Simulation summary

tetragonal YPt2B2C in I4/mmm by PBEsol with the coupling to phonons -> Sommerfeld coefficient γ 13.47 mJ/(mol K²)
tetragonal SrPdN in P4_2/mmc by PBEsol with the coupling to phonons -> Sommerfeld coefficient γ 2.99 mJ/(mol K²)
orthorhombic RuRhAs2 in Pmn2_1 by PBEsol with the coupling to phonons -> Sommerfeld coefficient γ 3.59 mJ/(mol K²)
trigonal Pb2InTe3 in P-3m1 by PBEsol with the coupling to phonons -> Sommerfeld coefficient γ 12.80 mJ/(mol K²)
cubic Li2ScIn in Fm-3m by PBEsol with the coupling to phonons -> Sommerfeld coefficient γ 3.46 mJ/(mol K²)
MgCu2-type BaPd2 by PBEsol with the coupling to phonons -> Sommerfeld coefficient γ 1.57 mJ/(mol K²)
CrB-type YGe in Cmcm by PBEsol with the coupling to phonons -> Sommerfeld coefficient γ 2.84 mJ/(mol K²)
hexagonal La2In2I in P6_3/mmc by PBEsol with the coupling to phonons -> Sommerfeld coefficient γ 8.67 mJ/(mol K²)
rhombohedral La2Th in R-3m by PBEsol with the coupling to phonons -> Sommerfeld coefficient γ 18.01 mJ/(mol K²)
hexagonal CaBeGe in P-6m2 by PBEsol with the coupling to phonons -> Sommerfeld coefficient γ 3.82 mJ/(mol K²)
hexagonal YbMgGa4 in P-6m2 by PBEsol with the coupling to phonons -> Sommerfeld coefficient γ 5.17 mJ/(mol K²)
tetragonal Ni2CuCdN in P4/mmm by PBEsol with the coupling to phonons -> Sommerfeld coefficient γ 4.17 mJ/(mol K²)
tetragonal Ta2Nb in I4/mmm by PBEsol with the coupling to phonons -> Sommerfeld coefficient γ 17.84 mJ/(mol K²)
cubic LiPdGa2 in Fm-3m by PBEsol with the coupling to phonons -> Sommerfeld coefficient γ 2.90 mJ/(mol K²)
rhombohedral Ba2Au in R-3m by PBEsol with the coupling to phonons -> Sommerfeld coefficient γ 8.89 mJ/(mol K²)
CaCoPt2Si2 in Cmmm by PBEsol with the coupling to phonons -> Sommerfeld coefficient γ 7.18 mJ/(mol K²)
tetragonal MgTlIn2 in P4/mmm by PBEsol with the coupling to phonons -> Sommerfeld coefficient γ 6.17 mJ/(mol K²)
Ir3Si in I4/mcm by PBEsol with the coupling to phonons -> Sommerfeld coefficient γ 9.96 mJ/(mol K²)
cubic LuZrRh2 in Fm-3m by PBEsol with the coupling to phonons -> Sommerfeld coefficient γ 12.16 mJ/(mol K²)
tetragonal La2AcIn in P4/mmm by PBEsol with the coupling to phonons -> Sommerfeld coefficient γ 35.39 mJ/(mol K²)
rhombohedral Sc3Be2Si2As in R-3m by PBEsol with the coupling to phonons -> Sommerfeld coefficient γ 8.76 mJ/(mol K²)
rhombohedral Ba2MgCd3 in R-3m by PBEsol with the coupling to phonons -> Sommerfeld coefficient γ 37.55 mJ/(mol K²)
cubic Ti2RuRh in Fm-3m by PBEsol with the coupling to phonons -> Sommerfeld coefficient γ 14.11 mJ/(mol K²)
fluorite-type CuAl2 in Fm-3m by PBEsol with the coupling to phonons -> Sommerfeld coefficient γ 2.49 mJ/(mol K²)